Simulation summary

When Zr5Sb4 [P6_3/mcm] is calculated with r2SCAN+rVV10, the magnetic moment per atom is 0.00 μB per atom.